Computed values

[HSEsol+SOC] Cd2PPbSb3Sn (P1): cell volume V = 254.7 Å³, number of atoms in the cell = 8
[DFT-r2SCAN] CrIrLaO6 (P312): cell volume = 117.6 Å³, number of formula units Z = 1, volume per atom = 13.07 Å³
[DFT-PBEsol] Co2FeNi (P4mm): cell volume = 42.36 Å³, number of formula units Z = 1
[DFT-PBE] hcp Fe: cell volume V (2 atoms) = 20.33 Å³
[PET-OMAD-S (machine-learned potential)] Hg3BeS4 (Amm2): volume of the unit cell (16 atoms) = 353.0 Å³
[SevenNet-l3i5 (machine-learned potential)] Si8Ti3V (C222): unit-cell volume = 331.4 Å³, number of formula units Z = 2
[DFT-r2SCAN] B1 GaSb: unit cell volume = 189.0 Å³, number of atoms in the cell = 8
[DFT-r2SCAN] RbB2O3F (P-3): cell volume (Z = 2) = 178.5 Å³, volume per atom = 12.75 Å³
[r2SCAN+rVV10] La3N2Sb (P21/m): volume of the unit cell (12 atoms) = 288.1 Å³, volume per atom = 24.01 Å³
[MACE-MPA-0 (machine-learned potential)] CaGaN (P4/nmm): conventional cell volume = 96.33 Å³, number of formula units Z = 2
[DFT-r2SCAN] CMgTi3 (Pm-3m): unit-cell volume = 76.60 Å³, number of atoms in the cell = 5, volume per atom = 15.32 Å³
[DFT-PBEsol] O4SiSn (Cmmm): volume of the conventional unit cell = 119.4 Å³, number of atoms in the cell = 12
[DFT-r2SCAN] CuMg4Ni (P6222): unit cell volume = 309.6 Å³, number of atoms in the cell = 18
[vdW-DF-cx] wurtzite GaN (P63mc): volume of the unit cell = 46.63 Å³, number of atoms in the cell = 4
[DFT-r2SCAN] Al2PdPt8 (C2/m): volume of the unit cell = 328.3 Å³, number of formula units Z = 2
[DFT-r2SCAN] α-PbO2-type GeO2 (Pbcn): cell volume V = 109.6 Å³, number of atoms in the cell = 12, volume per atom = 9.130 Å³